With r2SCAN, we obtain for HfTi2Ga [P4/mmm] a small-sphere absorption in water over the 400–700 nm range of 15 μm²/μm³ and a small-sphere absorption in water over the 700–1350 nm range of 4.4 μm²/μm³.
Calculations on La2AuCu4Sn3 [C222] with r2SCAN yield a cell parameter a of 6.344 Å, a lattice constant b of 19.12 Å and a cell length c of 10.35 Å.
Calculations on HfTi2Fe3Al6 [Imm2] with HSE06 yield a calculated energy band gap of 0.94 eV.
Calculations on HfTi2Mn9 [C2/m] with r2SCAN yield an occupation n_5d per Hf atom of 3.2, an occupied Hf 5d band centre relative to EF of -2.01 eV, an occupation n_3d per Ti atom of 2.9, an occupied Ti 3d band centre relative to EF of -1.43 eV, an occupation n_3d per Mn atom of 5.7 and an occupied Mn 3d band centre relative to EF of -2.84 eV.
With r²SCAN+rVV10 with HSE06 band edges, we obtain for Te on Hg's site in HgZn3Te4 [Pmn21] (remark: further charges may be stable) a double donor level (1+/2+) above Ev of 0.03 eV, a double donor level (1+/2+) below Ec of 1.62 eV, a donor level (0/1+) above Ev of 0.23 eV, a donor ionization energy (0/1+) of 1.42 eV, a transition level (2-/0) above Ev of 1.17 eV and a transition level (2-/0) below Ec of 0.48 eV.
With r2SCAN, we obtain for Zr2AgZn16 [R3m] a density of states at the Fermi level of 0.22 per eV per atom.
Calculations on the point defect Zr_{Lu} in Lu6Ge4O17 [P2/c] (Wyckoff position 4g (0.33, 0.41, 0.69), chemical potential limit giving the lowest defect formation energy) with r²SCAN with HSE06 band edges yield an E_form (EF at midgap) of -0.11 eV.
Calculations on RbCuCdTe2(010) [Pnma] with r²SCAN+rVV10 yield a surface formation energy of 0.38 J m⁻².
Calculations on BaZnOSe [P6_3mc] with r²SCAN shifted to the HSE06 gap yield a static index of refraction (electronic only) of 2.19, a high-frequency dielectric constant of 4.81, a refractive index n (λ = 589 nm) of 2.30, a long-wavelength birefringence of 0.201, a birefringence (λ = 589 nm) of 0.266 and an Abbe number (νd) of 13.
Calculations on CaF2-type PtGa2 (+2% [001] uniaxial strain) with PBEsol (remark: without LO-TO splitting) yield a highest-frequency Γ mode without LO–TO splitting of 173 cm-1.
With HSE06, we obtain for ordered Hg0.5Zn0.5Te(110) [I-42d] (slab thickness = 13.4 Å) a calculated energy band gap of 1.59 eV.
With r²SCAN+rVV10 shifted to the HSE06 gap, we obtain for Ag(C8H6ON4S)(PF6) [Cm] a calculated onset–gap separation (E_onset − E_gap) of 0.02 eV, an optical absorption edge at 10 μm⁻¹ (direct transitions only) of 4.72 eV, an absorption coefficient at 589 nm from direct transitions of 0.00 per μm and a η_max of an ideal 0.5 μm thick solar cell (direct transitions only) of 8.3 %.
Calculations on Sc6PtP2Se3 [C2/m] with r2SCAN yield an unscreened Drude plasma energy of 2.73 eV, a lowest principal unscreened plasma frequency of 2.15 eV, a position of the lowest plasmon resonance of 1.55 eV, an optical transparency window width ΔE above the plasmon of 0.00 eV, a total solar absorptance of an opaque surface of 58 % and a T_vis of a 10 nm film of 54 %.
Calculations on Y4O4S3 [Amm2] with r2SCAN yield an index of refraction for a-polarized light of 2.655, a nb of 2.223 and a nc of 2.105.
Calculations on Ni7Si [Fm-3m] (+1.2% [111] uniaxial strain) with PBEsol yield a total magnetic moment per atom of 0.33 μB/atom.
With r²SCAN shifted to the HSE06 gap with spin–orbit coupling, we obtain for BiMg2O2(AsO4) [Cmcm] an optical absorption edge at 1 μm⁻¹ (direct transitions only) of 4.53 eV, a calculated onset–gap separation (E_onset − E_gap) of 0.08 eV, an optical absorption edge at 10 μm⁻¹ (direct transitions only) of 4.97 eV, an absorption coefficient at 589 nm from direct transitions of 0.00 per μm and a η_max of an ideal 0.5 μm thick solar cell (direct transitions only) of 0.0 %.
With r2SCAN, we obtain for Nb3VB8 [P6/mmm] an E_form of -0.75 eV atom⁻¹.
Calculations on monoclinic Li2Fe(SO4)2 with r²SCAN+U yield a Li phonon band center of 382 cm-1, a Fe phonon band center of 190 cm-1, a S phonon band center of 693 cm-1 and an O phonon band center of 513 cm-1.
Calculations on scandium hopping between interstitial positions in BiScS3 [R3c] (ion charge: 3, path: the easiest) with r²SCAN on a learned potential's paths yield an Em of 1.81 eV.
Calculations on Zr9VO20 [P1] with HSE06 yield a maximum absolute local magnetic moment on V (atomic-sphere integration) of 0.79 Bohr magnetons.
With r2SCAN, we obtain for AgBF4 [Pnma] a hull distance of 0.0 meV atom⁻¹, a cohesive energy per atom of 4.62 eV atom⁻¹ and a calculated density of 4.58 g/cc.
Calculations on Zr2VN2 [C2/m] with r2SCAN yield a Vzz(V) of -6.58 ×10²¹ V/m², an electric field gradient asymmetry η at the vanadium nucleus of 0.47, an absolute value of the nuclear quadrupole coupling constant of vanadium of 8.27 MHz and a highest pure quadrupole resonance frequency of vanadium of 1.73 MHz.
Calculations on YNbO3 [P-1] with r2SCAN yield an E_form of -3.22 eV atom⁻¹.
Calculations on LuFe4Ge2(100) [P4_2/mnm] (slab thickness = 7.0 Å) with PBEsol yield a total magnetic moment per atom of 0.66 μB/atom.